Calculated properties

SnS2 (space group #227) by DFT-LDA -> unit cell volume (48 atoms) 1077 Å³